DFT results

formula & space group & functional & exfoliation energy of the unrelaxed monolayer [meV Å⁻²] & interlayer distance in the bulk crystal [Å] & closest atomic contact between neighboring layers [Å] \\
\hline
RbCl5 & Cm & r2SCAN+rVV10 & 13.3 & 7.44 & 3.09 \\